Ni3Al9Si (space group P63/mmc) by r2SCAN → stiffness matrix element C11 187 GPa, stiffness matrix element C12 109 GPa, stiffness matrix element C13 74.6 GPa, stiffness matrix element C33 238 GPa, stiffness matrix element C44 60.0 GPa
BiGa₂BO₆ (space group C2/c), p-type transport by HSE06 + SOC → 900 K Seebeck coefficient when doped to 1e+18 carriers per cubic centimeter 752 uV/K, 900 K Seebeck coefficient when doped to 1e+19 carriers per cubic centimeter 553 uV/K, 900 K Seebeck coefficient when doped to 1e+20 carriers per cubic centimeter 355 uV/K, 900 K Seebeck coefficient when doped to 1e+21 carriers per cubic centimeter 160 uV/K
ordered Ga₀.₆Al₀.₄P₀.₈Sb₀.₂ (space group Imm2) by PET-OMat-S (machine-learned potential) → Debye temperature ΘD from the average sound velocity 384.5 K
a-Ge₀.₀₈Sb₀.₂₆S₀.₆₆ by r2SCAN with HSE06's shift (remark: a learned potential made the glass) → RI at 1550 nm 2.531
a-Si₀.₁₁As₀.₀₆Se₀.₈₃ by r2SCAN+rVV10 (remark: a learned potential made the glass) → electronic dielectric constant 6.17, ε(0) 7.75
Cd₂GeP₄ (space group Pnma), oxygen incorporated on the phosphorus sublattice (O_P), 4c site (0.1, 0.25, 0.96), most favorable growth conditions for this defect by r2SCAN with HSE06 band edges → defect formation energy ΔHD,q (q = +1, EF = EV) 1.21 eV, defect formation energy ΔHD,q (q = 0, EF = EV) 1.91 eV, defect formation energy ΔHD,q (q = -1, EF = EV) 2.70 eV, defect formation energy ΔHD,q (q = -2, EF = EV) 4.41 eV
TaO₂At (space group Cmcm) by r2SCAN shifted to the HSE06 gap + SOC → refractive index along the a axis at 589 nm 2.78, refractive index n along [010] at λ = 589 nm 2.88, index of refraction for c-polarized light (589 nm) 2.66
UNI, isolated sheet by PBEsol+SOC → IP 3.91 eV
VWIrPt (space group Pmmm) by r2SCAN → stiffness matrix element C44 208 GPa, stiffness matrix element C55 203 GPa, stiffness matrix element C66 280 GPa
KCmO2 (space group R-3m) by r2SCAN → mean atomic volume 17.3 Å3/atom
BaRh₂Al₅ (space group Immm) by r2SCAN → real part of the dielectric function at 633 nm -6.5, imaginary part of the dielectric function at 633 nm 11
a-Ge₀.₃₄Si₀.₂₃Se₀.₄₃ by r2SCAN+rVV10 (remark: a learned potential made the glass) → harmonic specific heat at 100 K 0.225 J/(g K), harmonic specific heat at 150 K 0.282 J/(g K), harmonic specific heat at 200 K 0.316 J/(g K), harmonic specific heat at 250 K 0.336 J/(g K), harmonic specific heat at room temperature 0.348 J/(g K), harmonic specific heat at 400 K 0.362 J/(g K)